At the PET-MAD-S 1.6 (machine-learned potential) level, IrLaBa (space group P3m1) shows a bulk modulus B of 29 GPa.
At the r2SCAN meta-GGA level, Sn2Ni2ScLa (space group P-3m1) shows a bulk modulus B of 93 GPa.
At the r2SCAN meta-GGA level, L10 IrTa shows a bulk modulus B of 296 GPa.
According to r2SCAN meta-GGA, MoNbTa2 (space group Fm-3m) has a bulk modulus B of 213 GPa.